r²SCAN run on Y2Au3Ga5 [P-4m2] finished: nearest neighbours (Au–Ga) = 2.46 Å, nearest neighbours (Ga–Ga) = 2.59 Å, nearest neighbours (Y–Ga) = 3.17 Å
r2SCAN+U run on CeTiF7 [No. 4] finished: nearest neighbours (Ti–F) = 1.86 Å, nearest neighbours (Ce–F) = 2.28 Å
r2SCAN+rVV10 run on Sr4BiPO [No. 107] finished: nearest neighbours (Sr–O) = 2.44 Å, nearest neighbours (Sr–P) = 3.06 Å, nearest neighbours (Sr–Bi) = 3.36 Å
r²SCAN run on MgAgAu6 [No. 187] finished: nearest neighbours (Au–Au) = 2.86 Å, nearest neighbours (Ag–Au) = 2.89 Å, nearest neighbours (Mg–Au) = 2.89 Å
r²SCAN run on Ti5TaIr6 [Immm] finished: nearest neighbours (Ti–Ir) = 2.59 Å, nearest neighbours (Ti–Ta) = 2.76 Å
r²SCAN run on Tm6PuO12 [No. 148] finished: nearest neighbours (Pu–O) = 2.06 Å, nearest neighbours (Tm–O) = 2.17 Å
r2SCAN+rVV10 run on C6H6Br2Cl2CuN4 [No. 14] finished: nearest neighbours (H–Cl) = 2.25 Å
r2SCAN+rVV10 run on CsAgCl4 [No. 15] finished: nearest neighbours (Ag–Cl) = 2.31 Å, nearest neighbours (Cs–Cl) = 3.49 Å